crystal, symmetry, case, functional, remark, result, measured
Sr2Au3Si, Pmm2, "(001) surface, ending in Au over Sr", r2SCAN, -, mean surface energy 0.92 J/m²; mean tensile surface stress averaged over directions 0.4 N/m, -
La5Pt2Sn, "Fmmm, orthorhombic", -, r2SCAN+SOC, -, density of states within about 0.4 eV of the Fermi level 0.925 states/eV per atom, -
rhombohedral LaAlO3, -, -, r2SCAN, -, formation energy -3.62 eV/atom, "formation enthalpy -3588 kJ/mol for La2Al2O6, or -3.7185 eV/atom (298 K)"
Ru2CoPt4Cu, "P4/mmm, tetragonal", (001) in-plane biaxial strain of -1.5%, r2SCAN, doubtful, volume 14.0 Å³/atom, -
SrPtAuSn2, "P4/nmm, tetragonal", -, r2SCAN, -, unscreened plasma energy of free electrons 5.04 eV; least unscreened plasma energy over polarisations 4.17 eV; lowest plasmon 11.62 eV; plasmonic quality −ε1/ε2 at 633 nm 0.49; sunlight absorbed by an opaque piece 37 %; daylight through a 10 nm film 30 %, -
ZnS, "P3m1, trigonal", "S-on-Zn antisite defect, Wyckoff position 1b at (1/3, 2/3, 0.13)", r2SCAN with HSE06 band edges, -, transition level above valence band (-1/-2) 2.01 eV; transition level below conduction band (-1/-2) 1.38 eV, -
Sr2AlNbO6, "I4/m, tetragonal", under uniaxial strain of +1.2% in the [110] direction, PBEsol, -, lowest optical phonon at the zone centre (negative if imaginary) -51.19 cm⁻¹; mean electronic relative permittivity 4.639; long-wavelength refractive index (mean over directions) 2.154, -
Cs6ZnFeO5, "Cm, monoclinic", -, r2SCAN+U+rVV10, -, "electrons per atom (filled shells, Cs 5p) 5.9; band centre from the valence band top (filled shells, Cs 5p) -8.88 eV; electrons per atom (filled shells, Zn 3d) 9.9; band centre from the valence band top (filled shells, Zn 3d) -5.63 eV; electrons per atom (filled shells, Fe 3d) 6.1; band centre from the valence band top (filled shells, Fe 3d) -3.25 eV", -
Sr2Ag(PO4)2, "C2/m, monoclinic", 300 K, r2SCAN, -, frequency below which heat is carried (50%) 54 cm-1; frequency below which heat is carried (90%) 177 cm-1, -
Y3NiPt2Zn3, "P-62m, hexagonal", -, r2SCAN, -, bulk modulus 105 GPa, -
Sc3InAl2N6, Amm2, +1.2% uniaxial strain along [010], HSE06, -, volume 10.7 Å³/atom, -
Sc2MoC2, "C2/c, monoclinic", -, r2SCAN, -, "electrons per atom (filled shells, Sc 3d) 1.8; band centre from the Fermi level (filled shells, Sc 3d) -2.32 eV; electrons per atom (filled shells, Mo 4d) 5.0; band centre from the Fermi level (filled shells, Mo 4d) -3.41 eV; electrons per atom (filled shells, C 2p) 3.3; band centre from the Fermi level (filled shells, C 2p) -3.53 eV", -